DFT results

formula, space group, functional, remark, result, observed
Li2Ga7, Cm, r²SCAN, -, energy above the ground-state hull 0.0 meV/atom; atomization energy per atom 2.79 eV per atom; crystal density 4.90 g cm⁻³, -
Cs2RbHgH5, I4/mcm, r²SCAN, -, energy above the ground-state hull 15 meV/atom; atomization energy per atom 1.79 eV per atom; crystal density 4.28 g cm⁻³; formation energy per atom including spin-orbit coupling -0.222 eV per atom, -
Rb2MnSeS2, C2/m, r²SCAN+rVV10, -, energy above the ground-state hull 98 meV/atom; atomization energy per atom 3.41 eV per atom; crystal density 3.43 g cm⁻³, -
TlSnF7, P21/c, r²SCAN, -, energy above the ground-state hull 0.0 meV/atom; atomization energy per atom 3.66 eV per atom; crystal density 6.01 g cm⁻³; formation energy per atom including spin-orbit coupling -2.366 eV per atom, -
Sr3FeSbO7, I4mm, r²SCAN+U, -, energy above the ground-state hull 36 meV/atom; crystal density 5.58 g cm⁻³; formation energy per atom including spin-orbit coupling -2.535 eV per atom, -
SrBr2·6H2O, P321, r²SCAN+rVV10, -, energy above the ground-state hull 0.0 meV/atom; atomization energy per atom 3.67 eV per atom; crystal density 2.52 g cm⁻³, "density = 2.386 g/cm³ (hexagonal, 298 K)"
Ce6Am4O19, Cm, r²SCAN, "Two compounds that might be among its lowest competing phases, Ce5Am3O12 (structure by analogy, space group I2_12_12_1, with 40 atoms in its primitive cell) and Ce5Am11O24 (structure by analogy, space group P1, with 40 atoms in its primitive cell), went uncalculated, so the energy above the hull may be too low", energy above the ground-state hull 14 meV/atom, -
TlAgF5, Immm, r²SCAN, -, energy above the ground-state hull 103 meV/atom; atomization energy per atom 2.95 eV per atom; crystal density 5.62 g cm⁻³; formation energy per atom including spin-orbit coupling -1.595 eV per atom, -
Er2Si2O7, C2/m, r²SCAN, 4f levels left out, energy above the ground-state hull 0.0 meV/atom; crystal density 5.97 g cm⁻³, "density = 5.81 g/cm³ (type C (monoclinic), powder, X-ray density)"
K3NaOs2O8, P-3m1, r²SCAN, -, energy above the ground-state hull 62 meV/atom; atomization energy per atom 4.54 eV per atom; crystal density 4.59 g cm⁻³; formation energy per atom including spin-orbit coupling -1.501 eV per atom, -
CsNdNb2O7, P4/mmm, r²SCAN, 4f levels left out, energy above the ground-state hull 42 meV/atom; crystal density 5.58 g cm⁻³, -
Be2TeS, I-42d, r²SCAN, -, energy above the ground-state hull 72 meV/atom; atomization energy per atom 3.98 eV per atom; crystal density 4.06 g cm⁻³; formation energy per atom including spin-orbit coupling -0.766 eV per atom, -
alpha-nickel(II) sulfide, -, r²SCAN, -, energy above the ground-state hull 0.0 meV/atom; atomization energy per atom 4.29 eV per atom; crystal density 5.37 g cm⁻³, density = 5.5 g/cm³ (NiAs type); NiS (phase not stated): cohesive energy = 797 kJ/mol (heats of formation)
RaSrCaSeO6, F-43m, r²SCAN, -, energy above the ground-state hull 35 meV/atom; atomization energy per atom 4.80 eV per atom; crystal density 6.41 g cm⁻³; formation energy per atom including spin-orbit coupling -2.308 eV per atom, -
CoTiTeO6, P-31c, r²SCAN+U, -, energy above the ground-state hull 51 meV/atom; crystal density 5.47 g cm⁻³; formation energy per atom including spin-orbit coupling -1.880 eV per atom, -
Na2Mn(CO3)(PO4), P21/m, r²SCAN+U, -, energy above the ground-state hull 0.0 meV/atom; crystal density 2.83 g cm⁻³, -
InSiTe3, P-31m, r²SCAN+rVV10, -, energy above the ground-state hull 0.0 meV/atom; atomization energy per atom 3.29 eV per atom; crystal density 5.58 g cm⁻³; formation energy per atom including spin-orbit coupling -0.291 eV per atom, -
MgV3I8, C2/m, r²SCAN+U+rVV10, -, energy above the ground-state hull 0.0 meV/atom; crystal density 4.99 g cm⁻³; formation energy per atom including spin-orbit coupling -0.867 eV per atom, -
Ca2Mg5Si8O22(OH)2, C2/m, r²SCAN, -, energy above the ground-state hull 0.0 meV/atom; atomization energy per atom 5.99 eV per atom; crystal density 2.97 g cm⁻³, "density = 2.977 g/cm³ (tremolite, X-ray)"
erbium monosilicate, P21/c, r²SCAN, 4f levels left out, energy above the ground-state hull 14 meV/atom; crystal density 7.57 g cm⁻³, Er2SiO5 (C2/c): density = 6.8 g/cm³
K2Li2ZrSe4, C2/m, r²SCAN, -, energy above the ground-state hull 0.0 meV/atom; atomization energy per atom 3.84 eV per atom; crystal density 3.76 g cm⁻³, -
Pd2AuF11, Ibam, r²SCAN+rVV10, -, energy above the ground-state hull 84 meV/atom; atomization energy per atom 2.84 eV per atom; crystal density 4.74 g cm⁻³; formation energy per atom including spin-orbit coupling -1.249 eV per atom, -
Sr2VN3, C2/c, r²SCAN, -, energy above the ground-state hull 0.0 meV/atom; atomization energy per atom 5.13 eV per atom; crystal density 4.62 g cm⁻³, -
NbFeOsAl, F-43m, r²SCAN, -, energy above the ground-state hull 14 meV/atom; atomization energy per atom 6.09 eV per atom; crystal density 10.9 g cm⁻³; formation energy per atom including spin-orbit coupling -0.376 eV per atom, -
BaP2, C2/m, r²SCAN+rVV10, -, energy above the ground-state hull 134 meV/atom; atomization energy per atom 3.99 eV per atom; crystal density 3.46 g cm⁻³, -
AcBr3, P63/m, r²SCAN+rVV10, -, energy above the ground-state hull 0.0 meV/atom; atomization energy per atom 4.46 eV per atom; crystal density 5.82 g cm⁻³; formation energy per atom including spin-orbit coupling -2.385 eV per atom, density = 5.85 g/cm³ (printed as specific gravity)
RbSrInCl6, P-31c, r²SCAN+rVV10, -, energy above the ground-state hull 52 meV/atom; atomization energy per atom 3.60 eV per atom; crystal density 2.84 g cm⁻³, -
C2H5K2NO5S2, P21/c, r²SCAN+rVV10, -, energy above the ground-state hull 79 meV/atom; atomization energy per atom 4.26 eV per atom; crystal density 2.12 g cm⁻³, -
AgSO4, I-4, r²SCAN, -, energy above the ground-state hull 20 meV/atom; atomization energy per atom 3.86 eV per atom; crystal density 4.19 g cm⁻³, -
K2(O2)Cl, I4/mmm, r²SCAN, -, energy above the ground-state hull 43 meV/atom; atomization energy per atom 3.15 eV per atom; crystal density 2.37 g cm⁻³, -
C15H11Cl2NOS, P-1, r²SCAN+rVV10, -, energy above the ground-state hull 249 meV/atom; atomization energy per atom 5.07 eV per atom; crystal density 1.63 g cm⁻³, -
Rb(O2)F2, P-1, r²SCAN+rVV10, -, energy above the ground-state hull 65 meV/atom; atomization energy per atom 2.87 eV per atom; crystal density 3.02 g cm⁻³, -